Computed values

With r²SCAN, we obtain for Al3As2Sb [Cm, monoclinic] a directional harmonic mean hole mass ⟨1/m_h*⟩⁻¹ of 0.249 m₀. With GLLB-SC, we obtain for rock-salt BaS [Fm-3m] (+1.5% biaxial strain in the (111) plane, other dimensions held) a directional harmonic mean hole mass ⟨1/m_h*⟩⁻¹ of 0.717 m₀.